First-principles data

compound  symmetry  method  conventional cell volume [Å³]  number of formula units Z
ZnGa4Al2  No. 11  r²SCAN  245.8  2